Computed values

rhombohedral Na3LuCl6 in R3, #146 by HSE06+BSE (remark: doubtful) => lowest direct exciton binding energy 1.954 eV, first bright exciton energy EX 5.009 eV, real part of the complex refractive index at 589 nm with excitonic effects 1.786
trigonal Sr3Mn2FeO9 in P-3m1, #164, at 600 K by r²SCAN+U (remark: metallic, and in good metals electrons carry most of the heat; the lattice part leaves out scattering by electrons, so may be too high) => a-axis phonon thermal conductivity κph 3.2 W/(m K), lattice thermal conductivity along the b axis 3.2 W/(m K), c-axis lattice thermal conductivity 3.0 W/(m K)
orthorhombic AgAuO2 in Pmna, #53 by DFT (r2SCAN) => electron density-of-states effective mass 0.98 m_e, effective density of states for electrons at T = 300 K 2.4e+19 per cm³, spacing of the two lowest CBs 0.18 eV, hole effective mass mp* 1.5 m_e, hole density-of-states effective mass 1.5 m_e, Nv at 300 K 4.7e+19 per cm³
orthorhombic NbVW14 in Cmmm, #65 by DFT (r2SCAN) => Im ε_inter at ħω = 0.5 eV 22, Im ε_inter at ħω = 0.75 eV 23, Im ε_inter at ħω = 1 eV 29, Im ε_inter at ħω = 1.25 eV 31, Im ε_inter at ħω = 1.5 eV 30, Im ε_inter at ħω = 2 eV 25
tetragonal Cd4MgS4Te in I-4m2, #119 by DFT (PBEsol) => CBM effective mass 0.12 m_e
triclinic CsPaH2Cl8 in P-1, #2 by hybrid DFT (HSE06) => calculated smallest direct band-gap energy Eg,dir 4.26 eV, calculated Eg^SOC 4.08 eV, calculated smallest direct gap including spin–orbit coupling (SOC) 4.08 eV
a-TiO2-BaO-Nb2O5 (36.7 mol% BaO and 18.3 mol% Nb2O5, balance TiO2) by r²SCAN+rVV10 (remark: a learned potential made the glass) => density d 4.59 g/cm3
orthorhombic ScRu6Ga5 in Cmmm, #65 by DFT (r2SCAN) => elastic stiffness constant C11 342 GPa, elastic stiffness constant C12 120 GPa, elastic stiffness constant C13 151 GPa, elastic stiffness constant C22 340 GPa, elastic stiffness constant C23 152 GPa, elastic stiffness constant C33 308 GPa
orthorhombic SnSi7C2Ge6 in Imm2, #44, neutral O interstitial (O_{i}), 32-atom cell by DFT (PBEsol) => near-Fermi-level density of states (DOS, window half-width ≈ 0.4 eV) 0.195 states/eV per atom
trigonal BaPa2O6 in P-3m1, #164 by DFT (r2SCAN) => shortest Pa–O bond length 2.02 angstrom, shortest Ba–O bond length 2.65 angstrom
orthorhombic HfZrGa in Fmmm, #69 by DFT (r2SCAN) => root-mean-square displacement of gallium atoms along a at 298 K 0.072 angstrom, rms vibrational amplitude of Ga in the b direction at 298 K 0.074 angstrom, √⟨u_c²⟩ of Ga at 298 K 0.076 angstrom
rutile SnO2 in P42/mnm, Mg on Sn's site by hybrid DFT (HSE06) => (0/1−) charge transition level above the VBM 0.94 eV, (0/1−) charge transition level below the CBM 1.91 eV, (1−/2−) charge transition level above the VBM 1.20 eV, (1−/2−) charge transition level below the CBM 1.64 eV
tetragonal Mg3Ge2 in P43212, #96 by DFT (r2SCAN) => Im ε_inter at ħω = 0.5 eV 28, Im ε_inter at ħω = 0.75 eV 39, Im ε_inter at ħω = 1 eV 60, Im ε_inter at ħω = 1.25 eV 63, Im ε_inter at ħω = 1.5 eV 40, Im ε_inter at ħω = 2 eV 32
orthorhombic Ca3La3Pd4 in Amm2, #38 by DFT (r2SCAN) => bare intraband plasma frequency ħω_p 2.21 eV, lowest principal unscreened plasma frequency 1.95 eV, lowest plasmon frequency 7.61 eV, −Re(ε)/Im(ε) at a wavelength of 633 nm 0.26, αs (opaque sample) 43 %, fraction of daylight transmitted by a 10-nm-thick film 34 %
tetragonal BaScSe2F in P4/mmm, #123 by HSE06 with spin–orbit coupling => thermopower S (undoped, T = 900 K) -144 μV/K
triclinic TlMn2SnO6 in P1, #1 by r²SCAN+U shifted to the HSE06 gap => refractive index n for 589 nm light polarised nearly perpendicular to (010) 2.49, refractive index at 589 nm at 26° to the c axis 3.30, refractive index n at 25° from [100] (λ = 589 nm) 3.51